First-principles data

Task: estimate the r2SCAN result for Rb4AgF5 (No. 79).
Answer: V/N 20.7 Å³/atom